When ZnAl$_{2}$Te$_{2}$Se$_{2}$ (P1, #1) is calculated with r²SCAN+rVV10 and r²SCAN, the largest thickness-shear coupling k² is 0.4 %, the maximum effective transverse piezoelectric coefficient e$_{31}$,f is 0.10 C/m2 and the largest energy harvesting figure of merit e$_{31}$,f²/ε is 0.11 GPa. We ran r²SCAN on Fr$_{2}$KZrOF$_{5}$ (I4mm, #107) and found that its ΔE$_{f}$ is -3.35 eV atom⁻¹.